Simulation summary

Q: What does r²SCAN give for Ba2Mg4ZnGa3 (space group P-4m2)?
A: The energy above hull is 74 meV/atom, the cohesive energy is 2.35 eV/atom, the states at Fermi level is 0.68 per eV per atom, the unenhanced Sommerfeld coefficient is 15.9 mJ/(mol K²) and the density is 4.10 g/cm³.

Task: estimate the r²SCAN result for MoMnFeAl (space group F-43m).
Answer: energy above hull 99 meV/atom, cohesive energy 4.39 eV/atom, states at Fermi level 0.36 per eV per atom, unenhanced Sommerfeld coefficient 3.40 mJ/(mol K²) and density 7.23 g/cm³

Q: What does r²SCAN give for CuTi4N2S (space group P-6m2)?
A: The energy above hull is 110 meV/atom, the cohesive energy is 5.75 eV/atom, the states at Fermi level is 0.60 per eV per atom, the unenhanced Sommerfeld coefficient is 11.28 mJ/(mol K²) and the density is 5.35 g/cm³.

Task: estimate the r²SCAN result for Y3Sc3Ni (space group C2/m).
Answer: energy above hull 116 meV/atom, cohesive energy 4.19 eV/atom, states at Fermi level 1.06 per eV per atom, unenhanced Sommerfeld coefficient 17.57 mJ/(mol K²) and density 4.18 g/cm³

Q: What does r²SCAN give for BaNiRhSn2 (space group I-4m2)?
A: The energy above hull is 75 meV/atom, the cohesive energy is 4.21 eV/atom, the states at Fermi level is 0.70 per eV per atom, the unenhanced Sommerfeld coefficient is 8.30 mJ/(mol K²), the density is 7.40 g/cm³ and the formation energy with spin-orbit coupling is -0.484 eV/atom.

Q: What does r²SCAN give for W3Mn (space group Pm-3n)?
A: The energy above hull is 139 meV/atom, the cohesive energy is 6.64 eV/atom, the states at Fermi level is 0.69 per eV per atom, the unenhanced Sommerfeld coefficient is 6.48 mJ/(mol K²), the density is 16.61 g/cm³ and the formation energy with spin-orbit coupling is 0.154 eV/atom.

Q: What does r²SCAN give for Cr2Fe21B6 (space group Fm-3m)?
A: The energy above hull is 39 meV/atom, the cohesive energy is 5.02 eV/atom, the states at Fermi level is 0.55 per eV per atom, the unenhanced Sommerfeld coefficient is 37.4 mJ/(mol K²) and the density is 7.34 g/cm³.

Task: estimate the r²SCAN result for Ag8InSn2 (space group C2/m).
Answer: energy above hull 118 meV/atom, cohesive energy 2.80 eV/atom, states at Fermi level 0.29 per eV per atom, unenhanced Sommerfeld coefficient 7.6 mJ/(mol K²), density 9.08 g/cm³ and formation energy with spin-orbit coupling 0.095 eV/atom